Calculated properties

Formula	Symmetry	Case	Method	Result
In2Ir2NiFeTi2	P-4m2	-	r2SCAN+SOC	magnetic anisotropy constant 0.81 MJ/m³; magnetic anisotropy energy 0.61 meV per magnetic atom
Co3Zr	R-3m	-	DFT-r2SCAN	plasma frequency 2.54 eV; rms Fermi velocity 1.74 ×10⁵ m/s; resistivity times mean free path 16.7 ×10⁻¹⁶ Ω m²; lowest plasma frequency 2.51 eV; highest plasma frequency 2.61 eV; resistivity times mean free path along best axis 16.3 ×10⁻¹⁶ Ω m²
RbBrF2	P63/mmc	strained +0.75% in shear between [0001] and [1-100]	DD-RSH-CAM	calculated smallest direct gap 8.036 eV
Cu5Ni6Sb	P2/m	-	DFT-r2SCAN	permittivity at 633 nm (ε1) -7.9; permittivity at 633 nm (ε2) 18
I-42d ZnCN2(110)/Pnma LaYO3(100)	-	-	r2SCAN+rVV10 with HSE06 band edges	valence offset (film less substrate) 0.44 eV; conduction offset (film less substrate) -1.00 eV
AlGaF6	R-3	gallium interstitial	DFT-HSE06	transition level above valence band (+3/+1) 5.03 eV; transition level below conduction band (+3/+1) 3.90 eV
TiSrTeO6	P-31c	at T = 300 K	DFT-r2SCAN	cubic forces at classical thermal displacements percent of harmonic 14; four phonon percent of heat carrying phonons scattering 5; tunnelling percent of conductivity 5
Ag3Ca2AsO6	C2/m	-	DFT-r2SCAN	nearest neighbours (As–O) 1.86 Å; nearest neighbours (Ag–O) 2.07 Å; nearest neighbours (Ca–O) 2.32 Å